| Compound | Space group | Functional | Result |
|---|---|---|---|
| tetragonal intermetallic Ta2ReBe2 | P4/mbm | r²SCAN | absorptive part of the interband relative permittivity at 0.5 eV 35; absorptive part of the interband relative permittivity at 0.75 eV 33; absorptive part of the interband relative permittivity at 1 eV 25; absorptive part of the interband relative permittivity at 1.25 eV 25; absorptive part of the interband relative permittivity at 1.5 eV 28; absorptive part of the interband relative permittivity at 2 eV 25 |
| tetragonal intermetallic CaPdZnSn2 | I-4m2 | r²SCAN | absorptive part of the interband relative permittivity at 3 eV 14; absorptive part of the interband relative permittivity at 5 eV 6.7 |
| TaCo3 | R-3m | r²SCAN | absorptive part of the interband relative permittivity at 0.5 eV 49; absorptive part of the interband relative permittivity at 0.75 eV 32; absorptive part of the interband relative permittivity at 1 eV 25; absorptive part of the interband relative permittivity at 1.25 eV 30; absorptive part of the interband relative permittivity at 1.5 eV 31; absorptive part of the interband relative permittivity at 2 eV 34 |
| tetragonal intermetallic LaYMgZn | P4mm | r²SCAN | absorptive part of the interband relative permittivity at 0.5 eV 70; absorptive part of the interband relative permittivity at 0.75 eV 45; absorptive part of the interband relative permittivity at 1 eV 37; absorptive part of the interband relative permittivity at 1.25 eV 32; absorptive part of the interband relative permittivity at 1.5 eV 26; absorptive part of the interband relative permittivity at 2 eV 18 |
| tetragonal CaNi2AsP | I4mm | r²SCAN | absorptive part of the interband relative permittivity at 3 eV 6.7; absorptive part of the interband relative permittivity at 5 eV 6.7 |
| trigonal Am2O2Cl | P-3m1 | r²SCAN | absorptive part of the interband relative permittivity at 0.5 eV 7.2; absorptive part of the interband relative permittivity at 1.5 eV 0.31; absorptive part of the interband relative permittivity at 2 eV 1.2 |
| orthorhombic intermetallic Y2AuIn | Amm2 | r²SCAN | absorptive part of the interband relative permittivity at 3 eV 6.4; absorptive part of the interband relative permittivity at 5 eV 8.0 |
| monoclinic lithium protactinium cobalt hydride Li2PaCoH8 | P2/m | r²SCAN | absorptive part of the interband relative permittivity at 0.5 eV 23; absorptive part of the interband relative permittivity at 0.75 eV 12; absorptive part of the interband relative permittivity at 1 eV 6.4; absorptive part of the interband relative permittivity at 1.25 eV 5.1; absorptive part of the interband relative permittivity at 1.5 eV 3.7; absorptive part of the interband relative permittivity at 2 eV 1.5 |
| Pd9In2Sb | P4/mmm | r²SCAN | absorptive part of the interband relative permittivity at 3 eV 12; absorptive part of the interband relative permittivity at 5 eV 5.4 |
| tetragonal intermetallic Hf2Pt2Sn | P4/mbm | r²SCAN | absorptive part of the interband relative permittivity at 3 eV 17; absorptive part of the interband relative permittivity at 5 eV 9.5 |
| ScO | R-3m | r²SCAN | absorptive part of the interband relative permittivity at 0.5 eV 30; absorptive part of the interband relative permittivity at 0.75 eV 15; absorptive part of the interband relative permittivity at 1 eV 11; absorptive part of the interband relative permittivity at 1.25 eV 9.5; absorptive part of the interband relative permittivity at 1.5 eV 10; absorptive part of the interband relative permittivity at 2 eV 8.9 |
| trigonal intermetallic CaAg8Bi3 | P3m1 | r²SCAN | absorptive part of the interband relative permittivity at 3 eV 13; absorptive part of the interband relative permittivity at 5 eV 4.8 |
| orthorhombic intermetallic SrZn3 | Cmcm | r²SCAN | absorptive part of the interband relative permittivity at 3 eV 12; absorptive part of the interband relative permittivity at 5 eV 3.5 |
| CaMgAuGa | C2/m | r²SCAN | absorptive part of the interband relative permittivity at 0.5 eV 74; absorptive part of the interband relative permittivity at 0.75 eV 51; absorptive part of the interband relative permittivity at 1 eV 39; absorptive part of the interband relative permittivity at 1.25 eV 31; absorptive part of the interband relative permittivity at 1.5 eV 22; absorptive part of the interband relative permittivity at 2 eV 15 |
| cubic intermetallic NbNi4Au | F-43m | r²SCAN | absorptive part of the interband relative permittivity at 0.5 eV 97; absorptive part of the interband relative permittivity at 0.75 eV 90; absorptive part of the interband relative permittivity at 1 eV 56; absorptive part of the interband relative permittivity at 1.25 eV 62; absorptive part of the interband relative permittivity at 1.5 eV 43; absorptive part of the interband relative permittivity at 2 eV 21 |
| hexagonal rubidium molybdenum selenide RbMo3Se3 | P63/m | r²SCAN | absorptive part of the interband relative permittivity at 0.5 eV 0.00; absorptive part of the interband relative permittivity at 0.75 eV 0.00; absorptive part of the interband relative permittivity at 1 eV 0.00; absorptive part of the interband relative permittivity at 1.25 eV 0.03; absorptive part of the interband relative permittivity at 1.5 eV 2.6; absorptive part of the interband relative permittivity at 2 eV 2.6 |
| orthorhombic intermetallic Ca3Au4In4 | Immm | r²SCAN | absorptive part of the interband relative permittivity at 3 eV 11; absorptive part of the interband relative permittivity at 5 eV 4.7 |
| cubic zirconium copper carbide Zr3Cu3C | Fd-3m | r²SCAN | absorptive part of the interband relative permittivity at 0.5 eV 86; absorptive part of the interband relative permittivity at 0.75 eV 59; absorptive part of the interband relative permittivity at 1 eV 46; absorptive part of the interband relative permittivity at 1.25 eV 29; absorptive part of the interband relative permittivity at 1.5 eV 24; absorptive part of the interband relative permittivity at 2 eV 19 |
| tetragonal intermetallic HfAgIn2 | P4/mmm | r²SCAN | absorptive part of the interband relative permittivity at 3 eV 13; absorptive part of the interband relative permittivity at 5 eV 12 |
| Y2PtSi | P21/m | r²SCAN | absorptive part of the interband relative permittivity at 3 eV 7.6; absorptive part of the interband relative permittivity at 5 eV 8.6 |
| tetragonal intermetallic VMo2 | I4/mmm | r²SCAN | absorptive part of the interband relative permittivity at 0.5 eV 60; absorptive part of the interband relative permittivity at 0.75 eV 38; absorptive part of the interband relative permittivity at 1 eV 42; absorptive part of the interband relative permittivity at 1.25 eV 39; absorptive part of the interband relative permittivity at 1.5 eV 32; absorptive part of the interband relative permittivity at 2 eV 27 |
| orthorhombic barium silver silicide BaAgSi | Immm | r²SCAN | absorptive part of the interband relative permittivity at 3 eV 6.4; absorptive part of the interband relative permittivity at 5 eV 6.5 |
| rock-salt manganese mononitride | - | r²SCAN | absorptive part of the interband relative permittivity at 0.5 eV 14; absorptive part of the interband relative permittivity at 0.75 eV 16; absorptive part of the interband relative permittivity at 1 eV 20; absorptive part of the interband relative permittivity at 1.25 eV 19; absorptive part of the interband relative permittivity at 1.5 eV 18; absorptive part of the interband relative permittivity at 2 eV 9.1 |
| monoclinic Sc3AsOS | P21/m | r²SCAN | absorptive part of the interband relative permittivity at 0.5 eV 53; absorptive part of the interband relative permittivity at 0.75 eV 22; absorptive part of the interband relative permittivity at 1 eV 14; absorptive part of the interband relative permittivity at 1.25 eV 7.9; absorptive part of the interband relative permittivity at 1.5 eV 5.7; absorptive part of the interband relative permittivity at 2 eV 5.5 |